DFT results

* SrLa2O4 (space group Fd-3m), at 300 K: r²SCAN frequency below which heat is carried in 100 nm grains (50%) 61 cm-1, frequency below which heat is carried in 100 nm grains (90%) 141 cm-1